r2SCAN+rVV10 with HSE06 band edges predicts that Pnma CaZrO3(100) on F-43m SiGe(110) has a VBM of CaZrO₃ relative to SiGe of -3.99 eV and a CBM of CaZrO₃ relative to SiGe of 0.630 eV. r2SCAN+rVV10 with HSE06 band edges gives Cmc21 Rb2S3(010) on Cmc21 Ca3Ti2O7(100) a VBM of Rb₂S₃ relative to Ca₃Ti₂O₇ of 1.22 eV and a CBM of Rb₂S₃ relative to Ca₃Ti₂O₇ of -0.42 eV. r2SCAN+rVV10 with HSE06 band edges gives orthorhombic Sc₂S₃(001) on β-Ba₂TiO₄(101̄) a VBM of Sc₂S₃ relative to Ba₂TiO₄ of 1.52 eV and a CBM of Sc₂S₃ relative to Ba₂TiO₄ of -2.31 eV. r2SCAN+rVV10 with dielectric-dependent hybrid r2SCAN band edges gives I-42d ZnSnAs2(101) on I-42d CuInSe2(101), fit 2 (remark: this method missed its lab check) a VBM of ZnSnAs₂ relative to CuInSe₂ of 0.42 eV and a CBM of ZnSnAs₂ relative to CuInSe₂ of 0.27 eV. r2SCAN+rVV10 with HSE06 band edges predicts that P63mc AlN(11-20) on C2/c BiVO4(010) has a VBM of AlN relative to BiVO₄ of 0.218 eV and a CBM of AlN relative to BiVO₄ of 2.72 eV. r2SCAN+rVV10 with HSE06 band edges predicts that rock-salt LiI(110) on cubic InAs(110), coincidence cell 2 has a VBM of LiI relative to InAs of -1.62 eV and a CBM of LiI relative to InAs of 3.05 eV. r2SCAN+rVV10 with HSE06 band edges gives cubic CaSe(100) on rhombohedral RbHoSe₂(0001) (remark: 4f levels left out) a VBM of CaSe relative to RbHoSe₂ of -2.76 eV and a CBM of CaSe relative to RbHoSe₂ of -2.48 eV. r2SCAN+rVV10 with HSE06 band edges gives tetragonal ThOTe(001) on tetragonal Ga₂AsP(100) [zincblende (110)] a VBM of ThOTe relative to Ga₂AsP of -0.03 eV and a CBM of ThOTe relative to Ga₂AsP of -1.24 eV. r2SCAN+rVV10 with HSE06 band edges predicts that orthorhombic PbZrO₃(001) on SnSe(010) (Cmcm) has a VBM of PbZrO₃ relative to SnSe of -1.83 eV and a CBM of PbZrO₃ relative to SnSe of 1.21 eV. r2SCAN+rVV10 predicts that I-42d CdSnP2(110) on I-42d MgGeAs2(110) (remark: not checked against measurements) has a VBM of CdSnP₂ relative to MgGeAs₂ of 0.02 eV and a CBM of CdSnP₂ relative to MgGeAs₂ of -0.36 eV. r2SCAN+rVV10 with HSE06 band edges gives cubic KBr(100) on cubic PbTe(100), coincidence cell 2 a VBM of KBr relative to PbTe of -2.17 eV and a CBM of KBr relative to PbTe of 2.96 eV. r2SCAN+rVV10 with HSE06 band edges predicts that Ruddlesden-Popper Ba₂ZrS₄(110) on cubic La₂Hf₂O₇(110) has a VBM of Ba₂ZrS₄ relative to La₂Hf₂O₇ of 1.75 eV and a CBM of Ba₂ZrS₄ relative to La₂Hf₂O₇ of -2.79 eV. r2SCAN+rVV10 with HSE06 band edges gives monoclinic La₂Si₂O₇(011) on γ-Bi₂MoO₆(100) a VBM of La₂Si₂O₇ relative to Bi₂MoO₆ of -0.28 eV and a CBM of La₂Si₂O₇ relative to Bi₂MoO₆ of 3.62 eV. r2SCAN+rVV10 with HSE06 band edges gives tetragonal Ba₂CaWO₆(112) on SiC(110) (F4̄3m) a VBM of Ba₂CaWO₆ relative to SiC of -2.70 eV and a CBM of Ba₂CaWO₆ relative to SiC of -0.676 eV. r2SCAN+rVV10 with HSE06 band edges gives orthorhombic PbCl₂(001) on rhombohedral Al₂O₃(011̄2) a VBM of PbCl₂ relative to Al₂O₃ of 0.585 eV and a CBM of PbCl₂ relative to Al₂O₃ of -3.35 eV. r2SCAN+rVV10 with HSE06 band edges predicts that rhombohedral RbSmS₂(101̄4) on orthorhombic Zn₂SnO₄(001) [spinel (100)] (remark: 4f levels left out) has a VBM of RbSmS₂ relative to Zn₂SnO₄ of 1.36 eV and a CBM of RbSmS₂ relative to Zn₂SnO₄ of 1.63 eV.